Computed values

| Compound | Theory | Remark | Result |
|---|---|---|---|
| orthorhombic ZnSiN2(010)/cubic ZrO2(110) junction | r2SCAN+rVV10 | - | work of separation 2.05 J/m²; shortest distance across 1.62 Å; interface dipole 2.38 eV |
| ζ-Fe2N-type W2C(010)/rhombohedral Ti8C5(0001) junction | r2SCAN+rVV10 | - | work of separation 5.21 J/m²; shortest distance across 1.92 Å; contact potential -0.15 eV |
| rutile-type IrO2(110)/simple cubic Po(100) junction | r2SCAN+rVV10 | - | work of separation 1.76 J/m²; shortest distance across 2.26 Å; contact potential 1.61 eV |
| TiN(001)/YAlO3(001) stack | r2SCAN+rVV10 | this method failed a lab check: a work of adhesion's change between two substrates | work of separation 1.50 J/m²; work of adhesion (at most twice the metal's surface energy) 1.50 J/m²; contact angle 99 degrees |
| orthorhombic Ag2O3(010)/cubic BaSnO3(110) junction | r2SCAN+rVV10 | - | work of separation 1.62 J/m²; shortest distance across 1.98 Å; interface dipole 0.360 eV |
| orthorhombic AlGaN2(010) [wurtzite (10-10)]/monoclinic ScTaO4(010) junction | r2SCAN+rVV10 | - | work of separation 1.86 J/m²; shortest distance across 1.98 Å; interface dipole 0.46 eV |
| tetragonal Ba2PbO4(112)/InSe(0001) (P63/mmc) junction | r2SCAN+rVV10 | - | work of separation 0.278 J/m²; shortest distance across 3.05 Å; interface dipole -0.227 eV |
| monoclinic MnPS3(001)/4H SiC(0001)A junction | r2SCAN+rVV10 | - | work of separation 1.37 J/m²; shortest distance across 1.66 Å; interface dipole -0.583 eV |
| TiSi2(010) (Fddd)/tetragonal PrOBr(001) junction | r2SCAN+rVV10 | this method failed a lab check: work of separation | work of separation 0.304 J/m² |
| tetragonal Hf5Te4(110)/hexagonal HfB2(10-11) junction | r2SCAN+rVV10 | - | work of separation 1.75 J/m²; shortest distance across 2.37 Å; contact potential -0.88 eV |
| Fm-3m LiCl(100) on F-43m TbNiSb(110) | r2SCAN+rVV10 | - | work of separation 0.529 J/m²; shortest distance across 2.80 Å; interface dipole -0.805 eV |
| tetragonal FePt(001)/monoclinic As2Te3(201) junction | r2SCAN+rVV10 | this method failed a lab check: work of separation | work of separation 2.53 J/m² |
| cubic perovskite RbGeI3(110)/orthorhombic AlInN2(100) [wurtzite (11-20)] junction | r2SCAN+rVV10 | - | work of separation 0.736 J/m²; shortest distance across 1.98 Å; interface dipole 1.36 eV |
| Ir(001)/Y2Si2O7(110) stack | r2SCAN+rVV10 | this method failed a lab check: a work of adhesion's change between two substrates | work of separation 1.56 J/m²; work of adhesion (at most twice the metal's surface energy) 1.56 J/m²; contact angle 124 degrees |
| wurtzite-stannite Cu2HgSiS4(010)/cubic GeTe(111) junction | r2SCAN+rVV10 | - | work of separation 0.362 J/m²; shortest distance across 2.41 Å; interface dipole 0.231 eV |
| cubic Mo3Si(100)/α-W(100) junction | r2SCAN+rVV10 | - | work of separation 5.51 J/m²; shortest distance across 2.57 Å; contact potential -0.405 eV |